Computed values

We ran r2SCAN+rVV10 on Bi2O2Se(103) with a MoSi2(001) overlayer and found that its minimum interfacial distance is 1.67 Å.
When orthorhombic ordered FeTe0.75Se0.25 (Imm2) is calculated with r2SCAN+rVV10, the average QTAIM charge of Fe is 0.57 e, the average QTAIM charge of Te is -0.51 e and the average QTAIM charge of Se is -0.74 e.
We ran DFT (PBEsol) on a neutral Bi vacancy (site 1 of 2) in RbKSn2Bi2 (P3m1) (24-atom cell, from the pure elements) (remark: doubtful) and found that its E_form is 1.60 eV.
We ran PBE0 on Ge_Al–Sc_Al in wurtzite AlN and found that its (-/+) transition level above the valence band is 4.99 eV.
When Cd3SnSe4 (I-42m) is calculated with DFT (PBEsol) (remark: without LO-TO splitting), the ω_max(Γ) is 176 cm⁻¹.
We ran DFT (r2SCAN) on the 193Ir nuclear gamma resonance (NGR) spectrum of orthorhombic Ir3Y2Ge5 (Ibam) and found that its mean isomer shift δ with respect to metallic iridium is -0.02 mm/s.
We ran DFT (r2SCAN) on BaRh5P3 (Cmcm) and found that its absorptive part ε_2 of the interband dielectric function averaged from 800 to 2500 nm is 34.
We ran hybrid DFT (HSE06) on S_O–Li_i in baddeleyite-type HfO2 (remark: some electrons of S_O–Li_i(0) may be the host's own; some electrons of S_O–Li_i(-1) may be the host's own; a level of S_O–Li_i may be missing) and found that its (-/0) acceptor level above the valence band is 5.26 eV and its (-/0) acceptor level below the conduction band is 0.42 eV.
We ran r2SCAN+rVV10 on KNiF3(110) with a HfTe3(001) overlayer and found that its minimum interfacial distance is 3.38 Å and its interface dipole is 0.13 eV.
We ran DFT (r2SCAN) on tetragonal ZnAg5Mg (P4/mmm) and found that its heat of formation is -0.01 eV per atom.
We ran r2SCAN with HSE06's shift on a-GeTeS (atomic ratio Ge:Te:S = 24:30:46) (remark: a learned potential made the glass; this method failed a lab check: Tauc gap, between like materials) and found that its theoretical band gap energy by the Tauc method is 1.16 eV.
We ran DFT (r2SCAN) on TlGaTe2 (I4/mcm) and found that its ε_∞ (r2SCAN) is 11.72.
When orthorhombic CoLuC2 (Amm2) is calculated with r2SCAN+D4, the magnetic moment per atom is 0.00 μ_B/atom.
When Nb_Ti in Cr3Si-type PtTi3 (sublattice concentration 1/24) is calculated with DFT (PBEsol), the ΔE_sub is 0.14 eV.
When trigonal Hf3SrBa2O9 (P-3m1) is calculated with MACE-MPA-0 (machine-learned potential), the Hill shear modulus is 97.21 GPa, the E_VRH is 242.8 GPa, the Poisson's ratio (Voigt–Reuss–Hill average) is 0.249, the polycrystalline longitudinal elastic wave velocity v_l is 6.077 km s⁻¹, the shear sound speed (polycrystalline) is 3.514 km s⁻¹ and the Θ_D (elastic) is 474.6 K.
When hexagonal Pb2CaP2 (P63/mmc) is calculated with r2SCAN+rVV10, the 6s-projected electron count per Pb site in the occupied bands is 1.8, the occupied Pb 6s band center relative to the valence band maximum is -8.32 eV, the 6p-projected electron count per Pb site in the occupied bands is 2.0, the 3p-projected electron count per P site in the occupied bands is 4.1 and the occupied P 3p band center relative to the valence band maximum is -2.77 eV.
We ran r2SCAN+rVV10 on K3Pu2SbTe6 (C2/m) and found that its electron band mass is 17.00 m₀.
When Rh2NbSn (I4/mmm) is calculated with DFT (r2SCAN), the average QTAIM charge of Rh is -0.78 e, the average QTAIM charge of Nb is 1.26 e and the average QTAIM charge of Sn is 0.29 e.
We ran DFT (r2SCAN) on orthorhombic GaSc4As5 (Imm2) (same cell size and shape as In4GaAs5) and found that its min. optical phonon freq. at Γ (imag. as negative) is 38.33 cm⁻¹.
When a (21-30)-oriented surface of hexagonal PdLi (P-6m2) is calculated with DFT (r2SCAN), the surface formation energy is 1.23 J/m2.
We ran r2SCAN+rVV10 on CoPt(001) with a cubic TaN(100) overlayer and found that its work of separation W_sep is 3.53 J/m2, its minimum interfacial distance is 2.60 Å and its Φ(TaN) − Φ(CoPt) is -1.37 eV.
When MgZrCu2 (Fm-3m) is calculated with DFT (r2SCAN), the Re(ε) at 633 nm is -0.59 and the imaginary part of the dielectric function at 633 nm is 12.
When triclinic PdSBr2 (P-1) is calculated with r2SCAN + SOC, the spin splitting ΔE_VB is 0.00 meV, the valence-band linear Rashba/Dresselhaus spin-splitting coefficient is 0.00 eV Å, the conduction-electron spin splitting is 0.00 meV and the conduction-band spin-splitting coefficient α is 0.00 eV Å.
When orthorhombic Sn2Na2KBr7 (Imm2) is calculated with r2SCAN+rVV10 shifted to the HSE06 gap, the static index of refraction (electronic only) is 2.27, the clamped-ion dielectric permittivity ε(∞) is 5.16, the n at 589 nm is 2.50, the optical birefringence (λ → ∞) is 0.266, the birefringence Δn at 589 nm is 0.298 and the threshold energy for direct absorption of 1 per micrometer is 1.52 eV.